Calculated properties

[r²SCAN] GeO2 (germanium oxide) (#40), at 600 K: cubic force at classical thermal amplitudes (% of harmonic) = 21
[r²SCAN] Be2RbF5 (#5), at 300 K: cubic force at classical thermal amplitudes (% of harmonic) = 19
[r2SCAN+U] NiGeF6 (#163), at 300 K: cubic force at classical thermal amplitudes (% of harmonic) = 16, % of heat-carrying phonon scattering from 4ph processes = 7, coherences' conductivity κC as a percentage of total lattice thermal conductivity = 5
[r2SCAN+rVV10] Sr4TeSe3 (P2/c), at 600 K: cubic force at classical thermal amplitudes (% of harmonic) = 25, % of heat-carrying phonon scattering from 4ph processes = 17
[r2SCAN+U] V3SnO8 (#1), at 300 K: cubic force at classical thermal amplitudes (% of harmonic) = 15, % of heat-carrying phonon scattering from 4ph processes = 2, coherences' conductivity κC as a percentage of total lattice thermal conductivity = 4
[r2SCAN+rVV10] CuBiP2Se6 (#148), at 300 K: cubic force at classical thermal amplitudes (% of harmonic) = 18, % of heat-carrying phonon scattering from 4ph processes = 13, coherences' conductivity κC as a percentage of total lattice thermal conductivity = 12
[r²SCAN] In2MgF8 (#12), at 300 K: cubic force at classical thermal amplitudes (% of harmonic) = 19, % of heat-carrying phonon scattering from 4ph processes = 11, coherences' conductivity κC as a percentage of total lattice thermal conductivity = 10
[r2SCAN+rVV10] Yb3NdS6 (#11), at 300 K: cubic force at classical thermal amplitudes (% of harmonic) = 20, % of heat-carrying phonon scattering from 4ph processes = 6, coherences' conductivity κC as a percentage of total lattice thermal conductivity = 4